Computed values

crystal & space group & method & ΔE to next VB (same spin) [eV] \\
\hline
CmHAt$_{2}$ & P6$_{3}$/mmc, no. 194 & r²SCAN+rVV10 & 0.07 \\
Na3Tl3FeBr8 & C2/m & r²SCAN+U+rVV10 & 0.13 \\
CsGdCl4 & P-1 & r²SCAN+rVV10 & 0.00 \\
Na$_{3}$U$_{2}$VS$_{6}$ & C2/m, no. 12 & r²SCAN & 0.00 \\